Simulation summary

Q: What does anisotropic Eliashberg theory in r²SCAN give for Pt6ZnGa (space group Fm-3m, cubic)?
A: The T_c (anisotropic Eliashberg, r2SCAN) is 2.4 K.